Calculated properties

We ran r2SCAN+rVV10 with HSE06 band edges on monolayer TiNBr stacked on monolayer MoSi₂N₄ (remark: unreliable, as it has next to no gap) and found that its conduction-band edge of TiNBr above that of MoSi₂N₄ is -1.61 eV.